First-principles data

M05-2X run on BiCuSeO (P4/nmm), at 12 GPa finished: theoretical smallest direct gap = 4.949 eV
DD-r2SCANH run on Ba6GeO8 (Fm-3m) finished: theoretical smallest direct gap = 2.871 eV
GGA-PBEsol run on ordered Cd0.2Hg0.8Te (Imm2), (1 0 0)-oriented surface, 4.6 Å film finished: theoretical smallest direct gap = 1.417 eV [measured: bulk Cd0.2Hg0.8Te (alloy, F-43m): band gap 0.16 eV (298 K, optical absorption)]
evGW0@r2SCAN run on GeBi2Sb2S7 (P-3m1) finished: theoretical smallest direct gap = 0.768 eV
HSE run on FrCs3Br4 (Cmmm), -2.25% biaxial strain in the (010) plane, other dimensions held finished: theoretical smallest direct gap = 5.420 eV
sX-LDA run on C18H14O2Se2 (P-1), on the lattice of C18H14O2S2 finished: theoretical smallest direct gap = 1.212 eV
evGW@r2SCAN run on ordered In0.4Ga0.2Al0.4Sb (I-4m2) finished: theoretical smallest direct gap = 1.179 eV
HISS run on Na2Nb2Se3S (P3m1) finished: theoretical smallest direct gap = 1.175 eV
HISS+SOC run on Cd5ZnSeS3Te2 (Cm), -2% biaxial strain in the (010) plane finished: theoretical smallest direct gap = 1.742 eV, strain energy per atom = 5.808 meV/atom, average in-plane stress (tensile positive) = -1.654 GPa
r2SCAN+D4 run on Br3F (Cmc21) finished: theoretical smallest direct gap = 1.887 eV
DFT-LDA run on Al2SiS (I-42d), +2% uniaxial strain along [100] finished: theoretical smallest direct gap = 1.432 eV
mBJ run on LiSr2AuO4 (P4/mmm), +2% biaxial strain in the (001) plane finished: theoretical smallest direct gap = 2.650 eV